r2SCAN meta-GGA predicts that MgThTeO$_6$ in P312, #149 has a unit cell volume (Z = 1) of 117.5 Å³ and a volume per atom of 13.05 Å³.

PET-MAD-S 1.6 (machine-learned potential) predicts that MnP-type NiSi has a cell volume V of 95.47 Å³, a number of atoms in the cell of 8 and a volume per atom of 11.93 Å³.

GFN1-xTB (tight binding) gives TlGa3Al2P6 in P3m1 a unit cell volume of 281.5 Å³ and a number of atoms in the cell of 12.

DFT-LDA predicts that WMoP2Br2 in #187 has a unit-cell volume of 105.3 Å³, a number of formula units Z of 1 and a volume per atom of 17.54 Å³.

rigid-ion Morse (force field) predicts that MgTiO$_3$ in R3m, #160 has a volume of the unit cell (hexagonal axes) of 171.1 Å³ and a number of formula units Z of 3.

r2SCAN meta-GGA predicts that Ca3TiO5 in Pnma has a volume of the unit cell (Z = 4) of 533.2 Å³.

r2SCAN meta-GGA predicts that Fe3Co3Si2 in R3m has a unit cell volume (hexagonal axes) of 260.4 Å³ and a number of formula units Z of 3.

rMS-RPBEl predicts that Ta$_3$In in P4/mmm, #123 has a cell volume of 74.52 Å³ and a number of atoms in the cell of 4.

GGA-PBEsol gives GaP a conventional cell volume of 160.6 Å³ and a number of atoms in the cell of 8.

HSE06 hybrid DFT gives La$_3$Ga$_5$O$_{12}$ in Ia$\bar{3}$d, #230 a conventional cell volume (160 atoms) of 2026 Å³ and a volume per atom of 12.66 Å³.

r2SCAN meta-GGA predicts that U$_2$Ru$_3$Pt$_3$ in R$\bar{3}$m, #166 has a cell volume (hexagonal axes, 24 atoms) of 397.7 Å³ and a volume per atom of 16.57 Å³.

r2SCAN meta-GGA gives B2 MgAg a volume of the unit cell (2 atoms) of 35.91 Å³.

PET-OMAD-S (machine-learned potential) gives ordered In$_{0.25}$Ga$_{0.25}$Al$_{0.5}$N in I$\bar{4}$, #82 a unit-cell volume of 189.0 Å³ and a number of atoms in the cell of 16.

r2SCAN meta-GGA gives W$_3$Ge in Pm$\bar{3}$n, #223 a volume of the unit cell (8 atoms) of 122.7 Å³.

GGA-PBE gives K$_3$AlH$_6$ in P2$_1$/c, #14 a unit cell volume (20 atoms) of 312.8 Å³.

r2SCAN meta-GGA predicts that CrGd2SiO8 in #119 has a unit cell volume of 314.9 Å³ and a number of atoms in the cell of 24.

r²SCAN+rVV10 gives ordered Rb$_{0.5}$Na$_{0.5}$BBr$_4$ in R$\bar{3}$, #148 a unit-cell volume (hexagonal axes) of 1010 Å³ and a number of atoms in the cell of 36.

r²SCAN+U predicts that Cs$_3$VCl$_2$F$_4$ in P4/mmm, #123 has a unit cell volume of 237.3 Å³ and a number of atoms in the cell of 10.

optPBE-vdW gives Hf$_2$ZrAu$_3$Ag$_3$Zn$_3$ in Imm2, #44 a volume of the unit cell (24 atoms) of 432.5 Å³.

r2SCAN meta-GGA predicts that HfMn$_2$ in R$\bar{3}$m, #166 has a conventional cell volume (hexagonal axes, 18 atoms) of 280.3 Å³.

r²SCAN+rVV10 predicts that ordered ZnSe$_{0.5}$S$_{0.5}$ in R3m, #160 has a unit cell volume (hexagonal axes, 12 atoms) of 250.3 Å³.

GGA-PBEsol gives Cu$_2$NiSn in Amm2, #38 a unit cell volume (16 atoms) of 212.7 Å³.

r2SCAN meta-GGA gives SrCd$_5$Se$_6$ in C2/m, #12 a unit cell volume (24 atoms) of 582.0 Å³.

r2SCAN meta-GGA predicts that CdZnW4O10 in Amm2 has a cell volume of 444.1 Å³ and a number of formula units Z of 2.

rev-vdW-DF2 predicts that Li$_2$Na$_2$HfTe$_4$ in C222, #21 has a volume of the conventional unit cell (18 atoms) of 939.3 Å³.

GGA-PBE gives NiH in P4$_2$/mmc, #131 a conventional cell volume of 28.23 Å³ and a number of formula units Z of 2.

r2SCAN meta-GGA predicts that ordered Hg$_{0.75}$Mg$_{0.25}$S in P$\bar{4}$3m, #215 has a unit cell volume of 201.1 Å³ and a number of atoms in the cell of 8.

r2SCAN meta-GGA predicts that Li2ZnH4 in Pnma has a cell volume V of 266.6 Å³ and a number of formula units Z of 4.

GGA-PBEsol gives ordered Ba$_{0.5}$Ca$_{0.5}$TiO$_3$ in P4/mmm, #123 a unit cell volume of 120.0 Å³, a number of atoms in the cell of 10 and a volume per atom of 12.00 Å³.

DFT-LDA gives CdInGe in F-43m a unit cell volume (Z = 4) of 284.4 Å³ and a volume per atom of 23.70 Å³.

PET-OMat-S (machine-learned potential) predicts that ilmenite-type ZnTiO$_3$ has a unit cell volume (hexagonal axes) of 321.0 Å³ and a number of formula units Z of 6.

PET-OMat-S (machine-learned potential) gives ZrRuPdGa in I$\bar{4}$m2, #119 a volume of the conventional unit cell (8 atoms) of 129.0 Å³.